Calculated properties

| Compound | Space group | Case | Functional | Remark | Defect formation enthalpy with the Fermi energy at midgap [eV] |
|---|---|---|---|---|---|
| Al₃BC₃ | P6₃cm | boron-site silicon, site 4b at 1/3 2/3 0.26, in the growth that favours it most | r2SCAN with HSE06 band edges | further charges may be stable | 2.64 |
| Ta₂PdS₆ | C2/m | native tantalum interstitial, in the growth that favours it most | r2SCAN+rVV10 with HSE06 band edges | further charges may be stable | 1.85 |
| B-Ta₂O₅ | - | tantalum-site indium, in the growth that favours it most | r2SCAN with HSE06 band edges | further charges may be stable | 1.59 |
| Zn2SnSiAs4 | I-4 | Al on Si's site, in the growth that favours it most | r2SCAN with HSE06 band edges | - | -0.15 |
| zincblende GeSi | F-43m | germanium-site zinc, in the growth that favours it most | r2SCAN with HSE06 band edges | further charges may be stable | 1.51 |
| InGa₇As₈ | F-43m | arsenic vacancy defect, site 16e at 0.13 0.13 0.13, in the growth that favours it most | r2SCAN with HSE06 band edges | further charges may be stable | 1.90 |
| Mg₂SnS₄ | Pnma | tin-site antimony, in the growth that favours it most | r2SCAN with HSE06 band edges | - | 0.67 |
| Sm₂CoScO₆ | P2₁/c | scandium-on-samarium antisite, in the growth that favours it most | r2SCAN with HSE06 band edges | - | 0.96 |